First-principles data

MoSSe3W (space group P-6m2, hexagonal)
functional: r²SCAN+rVV10 shifted to the HSE06 gap
calculated absorption threshold measured from the band-gap energy: 0.85 eV
photon energy hν at the 10 per micron onset of direct absorption: 2.07 eV
optical absorption coefficient for vertical transitions at a wavelength of 589 nm: 11 per μm
ideal solar cell efficiency η (thickness L = 0.5 μm, direct absorption): 12.4 %

TlMnVS3 (space group Cmcm)
functional: r²SCAN shifted to the HSE06 gap
calculated absorption threshold measured from the band-gap energy: 0.01 eV
photon energy hν at the 10 per micron onset of direct absorption: 1.48 eV
optical absorption coefficient for vertical transitions at a wavelength of 589 nm: 22 per μm
ideal solar cell efficiency η (thickness L = 0.5 μm, direct absorption): 33.0 %

BaCu4S2Se (space group P4/mmm, tetragonal)
functional: r²SCAN shifted to the HSE06 gap
calculated absorption threshold measured from the band-gap energy: 0.00 eV
photon energy hν at the 10 per micron onset of direct absorption: 2.12 eV
optical absorption coefficient for vertical transitions at a wavelength of 589 nm: 9.4 per μm
ideal solar cell efficiency η (thickness L = 0.5 μm, direct absorption): 24.6 %

K5GaSn2 intermetallic (space group P21/m, monoclinic)
functional: r²SCAN shifted to the HSE06 gap
calculated absorption threshold measured from the band-gap energy: 0.32 eV
photon energy hν at the 10 per micron onset of direct absorption: 1.20 eV
optical absorption coefficient for vertical transitions at a wavelength of 589 nm: 39 per μm
ideal solar cell efficiency η (thickness L = 0.5 μm, direct absorption): 10.8 %